Q: What does r²SCAN give for a (001)-oriented surface of Cr2EuAs2 (I4/mmm) (terminated by half a layer of Eu, with As beneath)?
A: The shift of the outer Eu atoms toward the vacuum, relative to the slab midplane is -0.49 Å.

Q: What does r²SCAN give for a (10-1)-oriented surface of AgP2 (P2_1/c) (P-terminated, with P and Ag beneath)?
A: The shift of the outer P atoms toward the vacuum, relative to the slab midplane is 0.13 Å.

Q: What does r²SCAN+rVV10 give for the (0001) surface of Eu2PI (R-3m) (ending in half a plane of I over Eu)?
A: The shift of the outer I atoms toward the vacuum, relative to the slab midplane is -0.08 Å.

Task: estimate the r²SCAN+rVV10 result for the (100) surface of Cd3Zn2TeSe4 (Imm2) (ending in Cd3Zn2TeSe4 over Cd3Zn2TeSe4).
Answer: shift of the outer Zn atoms toward the vacuum, relative to the slab midplane -0.67 Å and shift of the outer Te atoms toward the vacuum, relative to the slab midplane 0.63 Å

Task: estimate the r²SCAN result for a (40-1)-oriented surface of Sn2Cu2Sr (C2/m) (Cu-terminated, with SrSn2 beneath).
Answer: shift of the outer Cu atoms toward the vacuum, relative to the slab midplane -0.30 Å

Task: estimate the r²SCAN result for a (0001)-oriented surface of In2Pt3 (P6_3/mmc) (In-terminated, with 3 Pt beneath).
Answer: shift of the outer In atoms toward the vacuum, relative to the slab midplane 0.09 Å

Task: estimate the r²SCAN result for a (111)-oriented surface of B1 ScSe (terminated by half a layer of Se, with Sc beneath).
Answer: shift of the outer Se atoms toward the vacuum, relative to the slab midplane -0.04 Å

Q: What does r²SCAN+rVV10 give for a (20-1)-oriented surface of GeSi2As3 (C2/m) (As-terminated, with 2 As beneath)?
A: The shift of the outer As atoms toward the vacuum, relative to the slab midplane is -0.01 Å.

Q: What does r²SCAN give for a (100)-oriented surface of AgB3O5 (Pna2_1) (O-terminated, with O and B beneath)?
A: The shift of the outer O atoms toward the vacuum, relative to the slab midplane is 0.02 Å.

Task: estimate the r²SCAN+rVV10 result for a (110)-oriented surface of GaHg2AgSe4 (I-42m) (terminated by half a layer of Hg, with Se beneath).
Answer: shift of the outer Hg atoms toward the vacuum, relative to the slab midplane -0.96 Å

Task: estimate the r²SCAN result for the (101) surface of GdRu2P2 (I4/mmm) (ending in P over Ru).
Answer: shift of the outer P atoms toward the vacuum, relative to the slab midplane 0.04 Å

Q: What does r²SCAN give for the (10-10) surface of HfNbGaC (P-3m1) (ending in Ga (out of HfNbGa) over HfNb (out of HfNbGa) and 2 C)?
A: The shift of the outer Ga atoms toward the vacuum, relative to the slab midplane is -0.31 Å.

Q: What does r²SCAN+rVV10 give for a (001)-oriented surface of EuCsBr3 (Pnma) (terminated by 2 Br, with Br beneath)?
A: The shift of the outer Br atoms toward the vacuum, relative to the slab midplane is -0.10 Å.

Task: estimate the r²SCAN result for a (100)-oriented surface of SnMoTi2 (P4/mmm) (terminated by half a layer of Ti, with MoSn beneath).
Answer: shift of the outer Ti atoms toward the vacuum, relative to the slab midplane -0.23 Å

Q: What does r²SCAN give for a (10-14)-oriented surface of rhombohedral NaAsF6 (F-terminated, with F beneath)?
A: The shift of the outer F atoms toward the vacuum, relative to the slab midplane is 0.04 Å.

Task: estimate the r²SCAN result for the (001) surface of Ti4TaN4 (I4/m) (ending in Ti4TaN4 over Ti4TaN4).
Answer: shift of the outer Ti atoms toward the vacuum, relative to the slab midplane -0.13 Å, shift of the outer N atoms toward the vacuum, relative to the slab midplane 0.09 Å and shift of the outer Ta atoms toward the vacuum, relative to the slab midplane -0.06 Å

Q: What does r²SCAN give for a (10-10)-oriented surface of Ga2Rh3Ni (P-3m1) (RhGa-terminated, with NiRh beneath)?
A: The shift of the outer Rh atoms toward the vacuum, relative to the slab midplane is -0.15 Å and the shift of the outer Ga atoms toward the vacuum, relative to the slab midplane is -0.05 Å.

Task: estimate the r²SCAN+rVV10 result for a (010)-oriented surface of Cu2SiTe3 (Cc) (CuSiTe2-terminated, with Cu2Te2 beneath).
Answer: shift of the outer Cu atoms toward the vacuum, relative to the slab midplane -0.63 Å and shift of the outer Si atoms toward the vacuum, relative to the slab midplane -0.53 Å

Task: estimate the r²SCAN result for a (10-10)-oriented surface of 2H delafossite InAgO2 (AgO2-terminated, with 2 In beneath).
Answer: shift of the outer Ag atoms toward the vacuum, relative to the slab midplane -0.14 Å and shift of the outer O atoms toward the vacuum, relative to the slab midplane -0.03 Å

Q: What does r²SCAN+rVV10 give for a (10-10)-oriented surface of Ca2BaSe3 (P-3m1) (terminated by Se (out of CaSe), with Ca (out of CaSe) and BaSe beneath)?
A: The shift of the outer Se atoms toward the vacuum, relative to the slab midplane is -0.14 Å.

Task: estimate the r²SCAN result for a (001)-oriented surface of L10 PtNi (P4/mmm) (terminated by half a layer of Ni, with Pt beneath).
Answer: shift of the outer Ni atoms toward the vacuum, relative to the slab midplane -0.21 Å

Task: estimate the r²SCAN result for a (100)-oriented surface of η-carbide-type Ir2Ti4O (terminated by half a layer of Ti, with Ti beneath).
Answer: shift of the outer Ti atoms toward the vacuum, relative to the slab midplane -0.38 Å

Q: What does r²SCAN give for a (112)-oriented surface of CrMgO4 (Cmcm) (O-terminated, with O beneath)?
A: The shift of the outer O atoms toward the vacuum, relative to the slab midplane is 0.21 Å.

Task: estimate the r²SCAN+rVV10 result for a (010)-oriented surface of In3AsP2 (Cc) (In2AsP-terminated, with In2P2 beneath).
Answer: shift of the outer In atoms toward the vacuum, relative to the slab midplane -0.45 Å, shift of the outer As atoms toward the vacuum, relative to the slab midplane 0.29 Å and shift of the outer P atoms toward the vacuum, relative to the slab midplane 0.21 Å

Q: What does r²SCAN give for a (110)-oriented surface of Rb2SiF6 (Fm-3m) (terminated by 2 F, with Rb2SiF2 beneath)?
A: The shift of the outer F atoms toward the vacuum, relative to the slab midplane is -0.10 Å.

Q: What does r²SCAN+U give for the (103) surface of Ca3Mn2O6 (I4/mmm) (ending in Ca over 2 O)?
A: The shift of the outer Ca atoms toward the vacuum, relative to the slab midplane is -0.42 Å.